DFT results

* NbZrN₂ (Imma, orthorhombic): DFT (PBE) unit cell volume (32 atoms) 369.4 Å³
* Ba3Al2N4 (Pnna): r2SCAN meta-GGA cell volume V 637.2 Å³, number of formula units Z 4
* In₄Ca₂SO₇ (R3m, rhombohedral): r2SCAN meta-GGA volume of the conventional unit cell (hexagonal axes) 632.5 Å³, number of atoms in the cell 42
* CsCl-type LaZn (Pm-3m): DFT-LDA unit cell volume (Z = 1) 49.52 Å³